DFT results

r²SCAN+rVV10 gives C13H12N2O2 [P-1] a n(C 2p) per atom summed over filled states of 2.7, a centroid of the occupied C 2p PDOS (E_VBM = 0) of -4.68 eV, a n(H 1s) per atom summed over filled states of 0.7, a centroid of the occupied H 1s PDOS (E_VBM = 0) of -5.04 eV, a n(O 2p) per atom summed over filled states of 4.5 and a centroid of the occupied O 2p PDOS (E_VBM = 0) of -3.41 eV.

DFT (r2SCAN) gives EuPtH6 [#166] a n(Eu 5d) per atom summed over filled states of 1.3, an occupied Eu 5d band center relative to the Fermi level of -5.29 eV, a n(Eu 4f) per atom summed over filled states of 6.9, an occupied Eu 4f band center relative to the Fermi level of -0.22 eV, a n(Pt 5d) per atom summed over filled states of 8.7 and an occupied Pt 5d band center relative to the Fermi level of -5.80 eV.